DFT results

BaIr₂Sn₂ (space group Cmme), Pt-for-Ir substitution (PtIr) (4-fold site), 1 in 12 / HSE / density of states within about 0.4 eV of the Fermi level: 0.484 states/eV per atom
C₁₄H₁₂F₂MnO₆ (space group P2₁/c) / HSE / computed layer band gap: 3.90 eV
BaCuVS3 (space group Cmcm) / r2SCAN+SOC / spin magnetisation: 0.19 T
4H-carborundum (space group P6₃mc), K-for-C substitution (KC), site 2b at 1/3 2/3 0.44 / r2SCAN with HSE06 band edges (remark: further charges may be stable) / unpaired electrons (charge +2): 1 / unpaired electrons (charge +1): 2 / unpaired electrons (charge -1): 2 / unpaired electrons (charge -2): 1